Ba3Si2N2 in P21/m by r²SCAN+rVV10 → E_above_hull 150 meV per atom, cohesive energy 4.58 eV/atom, total density of states (TDOS) at E_F 0.21 per eV per atom, band-structure Sommerfeld coefficient γ_band 3.43 mJ/(mol K²), calculated density 4.69 g/cm3
non-crystalline (La2O3)0.7(Ta2O5)0.3 by r²SCAN+rVV10 (remark: a learned potential made the glass) → phonon entropy at 300 K 2.90 k_B per atom, zero-point energy 57.4 meV per atom
Al4Ti8C3O in P-3m1 by DFT-r2SCAN → E_above_hull 30 meV per atom, cohesive energy 5.83 eV/atom, total density of states (TDOS) at E_F 0.35 per eV per atom, band-structure Sommerfeld coefficient γ_band 13.1 mJ/(mol K²), calculated density 4.14 g/cm3
IrHfGe in P-62m by DFT-r2SCAN → E_above_hull 9 meV per atom, cohesive energy 6.67 eV/atom, total density of states (TDOS) at E_F 0.52 per eV per atom, band-structure Sommerfeld coefficient γ_band 3.72 mJ/(mol K²), calculated density 14.99 g/cm3, heat of formation with spin-orbit effects included -0.880 eV/atom
TiAg2Al in P4/mmm, on the lattice of TiCu2Al by PBEsol+DMFT → γ 9.896 mJ/(mol K²)
GdTlSe2 in R-3m by r²SCAN+rVV10 → C_v(50 K) 54.0 J/(mol K), C_v(100 K) 82.4 J/(mol K), C_v(200 K) 94.8 J/(mol K), C_v(298 K) 97.6 J/(mol K), C_v(600 K) 99.2 J/(mol K), C_v(1000 K) 99.6 J/(mol K)
SrFe2O4 in Pnma, element: Sr by harmonic phonons in HSE06 (as a correction to r²SCAN's, with PBEsol+U's Born charges) → HSE06 ratio of the top to the bottom of the first phonon gap (1 if gapless) 1, E_ZPE from HSE06 phonons 59.8 meV per atom, S_vib (298 K, HSE06) 137.2 J/(mol K), heat capacity at 298 K in the harmonic approximation (HSE06) 140.7 J/(mol K), Sr phonon band center from HSE06 167 cm^-1, HSE06 mean force constant of Sr 169 N/m
BaPdIn4 in Cmcm by DFT-r2SCAN → E_above_hull 28 meV per atom, cohesive energy 3.18 eV/atom, total density of states (TDOS) at E_F 0.38 per eV per atom, band-structure Sommerfeld coefficient γ_band 5.40 mJ/(mol K²), calculated density 7.47 g/cm3
VCr2 in I4/mmm by DFT-r2SCAN → min. optical phonon freq. at Γ (imag. as negative) 253.0 cm^-1, mean linear thermal expansivity at 300 K 6.276 ×10⁻⁶ K⁻¹, CTE perpendicular to c at 300 K 6.275 ×10⁻⁶ K⁻¹, linear thermal expansivity along c at 300 K 6.279 ×10⁻⁶ K⁻¹, mean Gruneisen parameter ⟨γ⟩ (300 K) 1.543, molar heat capacity at constant pressure and 300 K 66.96 J/(mol K)
Ni2Cu6Ru in Immm by PBEsol+DMFT → γ 40.554 mJ/(mol K²)
CuHfGe in Pnma by DFT-r2SCAN → E_above_hull 16 meV per atom, cohesive energy 5.25 eV/atom, total density of states (TDOS) at E_F 0.40 per eV per atom, band-structure Sommerfeld coefficient γ_band 2.79 mJ/(mol K²), calculated density 11.1 g/cm3, heat of formation with spin-orbit effects included -0.532 eV/atom
Ni15Fe4W in P4/mmm by DFT-r2SCAN → E_above_hull 26 meV per atom, cohesive energy 4.91 eV/atom, total density of states (TDOS) at E_F 0.59 per eV per atom, band-structure Sommerfeld coefficient γ_band 27.6 mJ/(mol K²), calculated density 9.70 g/cm3, heat of formation with spin-orbit effects included -0.090 eV/atom
IrBa4O6 in R-3c by DFT-r2SCAN → S_vib(50 K) 36 J/(mol K), S_vib(100 K) 104 J/(mol K), S_vib(200 K) 223 J/(mol K), S_vib(298 K) 314 J/(mol K), S_vib(600 K) 491 J/(mol K), S_vib(1000 K) 628 J/(mol K)
AgMgSr in P-62m by DFT-r2SCAN → E_above_hull 10 meV per atom, cohesive energy 2.35 eV/atom, total density of states (TDOS) at E_F 0.64 per eV per atom, band-structure Sommerfeld coefficient γ_band 4.56 mJ/(mol K²), calculated density 4.34 g/cm3
YUPu2N4 in P2/m by DFT-r2SCAN → E_above_hull 0.0 meV per atom, cohesive energy 6.09 eV/atom, total density of states (TDOS) at E_F 0.40 per eV per atom, band-structure Sommerfeld coefficient γ_band 7.60 mJ/(mol K²), calculated density 12.04 g/cm3, heat of formation with spin-orbit effects included -1.707 eV/atom
Cu2ZnSnTe3Se in Cm by r²SCAN+rVV10 → S_vib(50 K) 53.6 J/(mol K), S_vib(100 K) 135.2 J/(mol K), S_vib(200 K) 252.0 J/(mol K), S_vib(298 K) 327.2 J/(mol K), S_vib(600 K) 464.0 J/(mol K), S_vib(1000 K) 565.6 J/(mol K)
Rh6ScAs4 in P-6m2 by DFT-r2SCAN → E_above_hull 28 meV per atom, cohesive energy 5.07 eV/atom, total density of states (TDOS) at E_F 0.50 per eV per atom, band-structure Sommerfeld coefficient γ_band 12.9 mJ/(mol K²), calculated density 9.54 g/cm3
amorphous B60Si40 at 2.282 g/cm³ by r²SCAN+rVV10 (remark: a learned potential made the glass) → phonon entropy at 300 K 1.58 k_B per atom, zero-point energy 91.1 meV per atom
CuPt4Ni3 in P4/mmm, +3% uniaxial strain along [001] by PBEsol+DMFT → γ 54.808 mJ/(mol K²)
Ni2Co5Fe2Si in P4/mmm by PBEsol+DMFT → γ 95.48 mJ/(mol K²)
Cu2RhBa2 in R-3m by r²SCAN+rVV10 → E_above_hull 64 meV per atom, cohesive energy 3.78 eV/atom, total density of states (TDOS) at E_F 0.72 per eV per atom, band-structure Sommerfeld coefficient γ_band 8.45 mJ/(mol K²), calculated density 5.59 g/cm3
VAlLa2O6 in P21/c by r²SCAN+U → S_vib(50 K) 12 J/(mol K), S_vib(100 K) 47 J/(mol K), S_vib(200 K) 126 J/(mol K), S_vib(298 K) 195 J/(mol K), S_vib(600 K) 346 J/(mol K), S_vib(1000 K) 468 J/(mol K)
Zr2Be2Tl in Cmmm by DFT-r2SCAN → E_above_hull 0.0 meV per atom, cohesive energy 4.48 eV/atom, total density of states (TDOS) at E_F 0.47 per eV per atom, band-structure Sommerfeld coefficient γ_band 5.50 mJ/(mol K²), calculated density 7.89 g/cm3, heat of formation with spin-orbit effects included -0.294 eV/atom
YAgZn11 in C2/m by DFT-r2SCAN → E_above_hull 28 meV per atom, cohesive energy 1.98 eV/atom, total density of states (TDOS) at E_F 0.24 per eV per atom, band-structure Sommerfeld coefficient γ_band 7.5 mJ/(mol K²), calculated density 7.56 g/cm3